First-principles data

Within DFT (r2SCAN), Cd4Hg2S3TeSe2 (Cm) is found to have a unit cell volume (24 atoms) of 677.9 Å³.
Cs2MoOBr5 (I4mm) was studied in DFT-PBEsol, where its unit cell volume (18 atoms) equals 591.9 Å³ and its volume per atom equals 32.88 Å³.
FeWCoNi (Cmme) was studied in DFT-PBEsol, where its unit cell volume (Z = 4) equals 184.0 Å³.
NbRuCu4 (F-43m) was studied in MACE-MPA-0 (machine-learned potential), where its unit cell volume (24 atoms) equals 311.6 Å³.